DFT results

Ba2SrHf3O9 [P4/mmm] was studied in PBE, where its unit-cell volume (Z = 1) equals 220.3 Å³.

Within PET-MAD-S 1.6 (machine-learned potential), monoclinic Cu2HgSiSeSTe2 [Cm] is found to have a unit-cell volume of 392.1 Å³, a number of atoms in the cell of 16 and a volume per atom of 24.51 Å³.

rhombohedral ScY2Al2N5 [R3m] was studied in SevenNet-l3i5 (machine-learned potential), where its unit-cell volume (hexagonal axes) equals 433.2 Å³ and its number of formula units Z equals 3.

Pd4Si [Cmmm] was studied in r2SCAN, where its unit-cell volume equals 151.5 Å³, its number of formula units Z equals 2 and its volume per atom equals 15.15 Å³.